Calculated properties

When a Ga-on-S antisite defect in hexagonal Ga₂S₃ (P6₁, hexagonal) (Wyckoff position 6a at (0.0, 0.35, 0.87), chemical potentials most favourable to the defect) is calculated with r2SCAN with HSE06 band edges (remark: further charges may be stable), the defect formation energy of the -3 charge state for E_F at the valence band edge is 10.17 eV.
We ran r2SCAN+rVV10 with HSE06 band edges on interstitial Te in BaTe (P6₃/mmc, hexagonal) (under the most favorable growth conditions for the defect) and found that its defect formation energy of the +2 charge state for E_F at the valence band edge is 0.79 eV, its defect formation energy of the +1 charge state for E_F at the valence band edge is 0.40 eV, its defect formation energy of the 0 charge state for E_F at the valence band edge is 0.38 eV and its defect formation energy of the -2 charge state for E_F at the valence band edge is 5.29 eV.
We ran r2SCAN with HSE06 band edges on Mg vacancy in MgO (Fm-3m) (in the growth that favours it most) (remark: further charges may be stable) and found that its defect formation energy of the +2 charge state for E_F at the valence band edge is 4.61 eV, its defect formation energy of the -1 charge state for E_F at the valence band edge is 5.11 eV and its defect formation energy of the -2 charge state for E_F at the valence band edge is 7.10 eV.
When Sb at the Te position in SnTe₃O₈ (Ia3̄, cubic) (under the most favorable growth conditions for the defect) is calculated with r2SCAN with HSE06 band edges, the defect formation energy of the +1 charge state for E_F at the valence band edge is 0.28 eV, the defect formation energy of the 0 charge state for E_F at the valence band edge is 1.40 eV and the defect formation energy of the -1 charge state for E_F at the valence band edge is 3.18 eV.
We ran r2SCAN+rVV10 with HSE06 band edges on Ho on Ag's site in K2AgAs3Se6 (P21/c) (in the growth that favours it most) (remark: further charges may be stable) and found that its defect formation energy of the +2 charge state for E_F at the valence band edge is 0.43 eV, its defect formation energy of the +1 charge state for E_F at the valence band edge is 1.21 eV and its defect formation energy of the 0 charge state for E_F at the valence band edge is 1.88 eV.
We ran r2SCAN with HSE06 band edges on a Cl-on-N antisite defect in Sr₂(CN₂)Cl₂ (C2/m, monoclinic) (under the most favorable growth conditions for the defect) (remark: further charges may be stable) and found that its defect formation energy of the 0 charge state for E_F at the valence band edge is 2.53 eV.
We ran r2SCAN with HSE06 band edges on Li at the Zn position in Ag₂ZnIn₂S₅ (Cm, monoclinic) (under the most favorable growth conditions for the defect) and found that its defect formation energy of the 0 charge state for E_F at the valence band edge is 0.56 eV and its defect formation energy of the -1 charge state for E_F at the valence band edge is 0.68 eV.
We ran r2SCAN with HSE06 band edges on a S-on-F antisite defect in BaCuSF (P4/nmm, tetragonal) (under the most favorable growth conditions for the defect) (remark: further charges may be stable) and found that its defect formation energy of the 0 charge state for E_F at the valence band edge is 3.28 eV and its defect formation energy of the -1 charge state for E_F at the valence band edge is 3.44 eV.
We ran r2SCAN with HSE06 band edges on Tm at the Ca position in Ca₃Al₂As₄ (C2/c, monoclinic) (4e site at (0, 0.1, 0.25), most favorable growth conditions for the defect) and found that its defect formation energy of the +1 charge state for E_F at the valence band edge is -0.17 eV, its defect formation energy of the 0 charge state for E_F at the valence band edge is 1.42 eV and its defect formation energy of the -1 charge state for E_F at the valence band edge is 3.36 eV.
When Mg at the Y position in Sr₆Y₂Al₄O₁₅ (C2, monoclinic) (under the most favorable growth conditions for the defect) is calculated with r2SCAN with HSE06 band edges, the defect formation energy of the +1 charge state for E_F at the valence band edge is 0.94 eV, the defect formation energy of the 0 charge state for E_F at the valence band edge is 1.12 eV and the defect formation energy of the -1 charge state for E_F at the valence band edge is 2.44 eV.
We ran r2SCAN with HSE06 band edges on Dy at the Al position in kyanite-type Al₂GeO₅ (2i site, fractional coordinates 0.45, 0.71, 0.7, growth regime where this defect forms most readily) (remark: further charges may be stable) and found that its defect formation energy of the 0 charge state for E_F at the valence band edge is 2.38 eV.
When Ho at the Sr position in SrGaAlS₄ (P4/nbm, tetragonal) (under the most favorable growth conditions for the defect) is calculated with r2SCAN with HSE06 band edges (remark: further charges may be stable), the defect formation energy of the +1 charge state for E_F at the valence band edge is -1.45 eV and the defect formation energy of the -1 charge state for E_F at the valence band edge is 5.62 eV.
When V on Bi's site in bismuthinite (Bi2S3) (Pnma) (site 4c at 0.01 0.25 0.17, in the growth that favours it most) is calculated with r2SCAN+rVV10 with HSE06 band edges, the defect formation energy of the +2 charge state for E_F at the valence band edge is -0.56 eV, the defect formation energy of the +1 charge state for E_F at the valence band edge is 0.31 eV, the defect formation energy of the 0 charge state for E_F at the valence band edge is 1.32 eV, the defect formation energy of the -1 charge state for E_F at the valence band edge is 2.69 eV and the defect formation energy of the -2 charge state for E_F at the valence band edge is 4.95 eV.
We ran r2SCAN with HSE06 band edges on V on Cu's site in Y3Cu3Sb4 (I-43d) (in the growth that favours it most) and found that its defect formation energy of the 0 charge state for E_F at the valence band edge is 2.39 eV, its defect formation energy of the -1 charge state for E_F at the valence band edge is 2.58 eV and its defect formation energy of the -2 charge state for E_F at the valence band edge is 3.72 eV.
We ran r2SCAN with HSE06 band edges on a vacant S site in NaErS₂ (R3̄m, rhombohedral) (under the most favorable growth conditions for the defect) (remark: further charges may be stable) and found that its defect formation energy of the +2 charge state for E_F at the valence band edge is -3.56 eV, its defect formation energy of the +1 charge state for E_F at the valence band edge is -1.64 eV and its defect formation energy of the 0 charge state for E_F at the valence band edge is 1.16 eV.
When Se at the Br position in Li₂MgBr₄ (Cmmm, orthorhombic) (4j site at (0, 0.26, 0.5), most favorable growth conditions for the defect) is calculated with r2SCAN with HSE06 band edges, the defect formation energy of the +3 charge state for E_F at the valence band edge is -1.53 eV, the defect formation energy of the +2 charge state for E_F at the valence band edge is -0.51 eV, the defect formation energy of the +1 charge state for E_F at the valence band edge is 0.14 eV, the defect formation energy of the 0 charge state for E_F at the valence band edge is 1.52 eV and the defect formation energy of the -1 charge state for E_F at the valence band edge is 3.50 eV.